Simulation summary

With r²SCAN+rVV10, we obtain for the (11$\bar{2}$0) facet of rhombohedral Si$_6$O$_9$N$_2$ (No. 167) a surface energy of 1.80 J/m2. Calculations on La2Ni3Ge (P-6m2) with r²SCAN+rVV10 yield a formation energy of -0.49 eV/atom. With r²SCAN, we obtain for orthorhombic ZrBeCd (No. 63) a states at the Fermi level per eV per atom of its element (Zr 4d) of 0.72 and a states at the Fermi level per eV per atom of its element (Cd 4d) of 0.008. With r²SCAN+U+rVV10 shifted to the HSE06 gap, we obtain for monoclinic chromium(V) fluoride (CrF$_5$) (No. 15) a refractive index at long wavelengths of 1.91, an electronic permittivity of 3.66, a refractive index at 589 nm of 2.02, a birefringence at long wavelengths of 0.283, a birefringence at 589 nm of 0.340 and an onset of direct absorption at 1 per μm of 2.48 eV. Calculations on rhombohedral Tl$_6$SeO$_{12}$ (No. 148) with HSE06 yield a calculated least direct gap of 0.75 eV, a calculated band gap with spin-orbit coupling of 0.74 eV and a calculated least direct gap with spin-orbit coupling of 0.74 eV. Calculations on monoclinic Ba$_2$Cu$_2$IrO$_6$ (No. 12) with r²SCAN+U yield a largest spin moment within a sphere of 0.94 μB. Calculations on Zn2TeS (I-42d) with Boltzmann equation in r²SCAN yield a share of the lattice thermal conductivity that is tunnelling between modes at 300 K by the Boltzmann equation in r2SCAN of 0.90 %, a ratio of the best direction's lattice thermal conductivity to the worst's at 300 K by the Boltzmann equation in r2SCAN of 1.02, a lattice thermal conductivity in its worst direction at 300 K by the Boltzmann equation in r2SCAN of 13.96 W/(m K), a mean width of the phonons, as a share of their frequency, at 300 K by the Boltzmann equation in r2SCAN of 1.51 % and a mean lattice thermal conductivity in r2SCAN at 300 K of 14.1 W/(m K). Calculations on rhombohedral SrRhZnIn (No. 160) with r²SCAN yield an interband ε2 (0.5 eV) of 28, an interband ε2 (0.75 eV) of 83, an interband ε2 (1 eV) of 43, an interband ε2 (1.25 eV) of 31, an interband ε2 (1.5 eV) of 22 and an interband ε2 (2 eV) of 14. With rVV10, we obtain for the point defect Pb$_{\mathrm{S}}$ (site 2 of 3) in monoclinic hafnium trisulphide (HfS$_3$) (No. 11) (1/24 substitution) a calculated gap between filled and empty levels of 0.000 eV. Calculations on TlGa15S16 (P3m1) with HSE06+D3 yield a formation energy of -0.72 eV/atom. Calculations on triclinic CaFe$_4$(PO$_4$)$_4$ (No. 2) with r²SCAN+U yield an electron density of states mass of 17 m_e, an effective density of conduction states at 300 K of 1.7e+21 per cm³, a distance to the next conduction band of its spin of 0.00 eV, a hole density of states mass of 17 m_e, an effective density of valence states at 300 K of 1.8e+21 per cm³ and a distance to the next valence band of its spin of 0.03 eV. Calculations on a neutral Fe vacancy (next to 4 Fe and 4 Si) in Fe3Si (P4/mmm) (32-atom cell) with optPBE-vdW yield a density of states within about 0.4 eV of the Fermi level of 0.841 states/eV per atom, a spin polarisation near the Fermi level of 16.33 %, a net spin moment of the cell of 29.04 μB and a largest spin moment on one atom of 2.355 μB. With r²SCAN+U, we obtain for Na3CoPd3O8 (C2/m) a hole mass (at 4° from [10−1]) of 2.5 m_e, a hole mass (at 24° from the normal to the ab plane) of 8.7 m_e and a hole mass (along b) of 9.2 m_e. With r²SCAN+rVV10, we obtain for monoclinic Ca$_6$P$_2$NBr$_3$ (No. 12) an electron effective mass of 0.58 m_e. Calculations on the point defect P$_{\mathrm{Si}}$ in tetragonal Ca$_2$GeSiN$_4$ (No. 82) with r²SCAN with HSE06 band edges yield a transition level above valence band (-1/-2) of 4.60 eV, a transition level below conduction band (-1/-2) of 0.41 eV and a transition level above valence band (-2/-3) of 4.88 eV. With r²SCAN with HSE06 band edges, we obtain for Tb on Ba's site in BaGa2Si2O8 (C2/c) (in the growth that favours it most) a formation energy with Fermi level at valence band top (charge -1) of 7.72 eV.